monoclinic Na2ScCrO4 (P2/m) by DFT-PBEsol → unit cell volume (Z = 1) 86.61 Å³
tetragonal MgCoC4N4Se4 (I-4) by MACE-MPA-0 (machine-learned potential) → unit cell volume 676.0 Å³, number of formula units Z 2
RbInO2 (R-3m) by DFT (r2SCAN) → unit cell volume (hexagonal axes, 12 atoms) 186.1 Å³, volume per atom 15.51 Å³
cubic Li3Cu3P2Se8 (I-43m) by r²SCAN+rVV10 → unit cell volume (64 atoms) 1349 Å³
trigonal ZrSSe (P3m1) by optB88-vdW → unit cell volume (Z = 1) 72.69 Å³
CdZn4S5 (R3m) by r²SCAN+rVV10 → unit cell volume (hexagonal axes) 612.3 Å³, number of atoms in the cell 30
monoclinic LiH3O2 (C2/m) by MACE-MPA-0+D3(BJ) (machine-learned potential) → unit cell volume 186.5 Å³, number of formula units Z 4
Sr3Ru4Ge4 (I-43m) by DFT (r2SCAN) → unit cell volume 457.4 Å³, number of formula units Z 2
hexagonal HfAuZn4 (P6/mmm) by DFT-PBEsol → unit cell volume (Z = 1) 92.75 Å³
orthorhombic B3AlP3As (Pmm2) by r²SCAN+rVV10 → unit cell volume 112.3 Å³, number of atoms in the cell 8
Cs2Pb2O3 (I213) by DFT (r2SCAN) → unit cell volume (28 atoms) 759.9 Å³
hexagonal Mo3ReS8 (P-6m2) by PBE+D3(BJ) → unit cell volume 205.6 Å³, number of formula units Z 1